With r²SCAN+rVV10, we obtain for orthorhombic Li3Y4MgSn4Bi4 (space group Amm2) a volume per atom of 25.9 Å3/atom.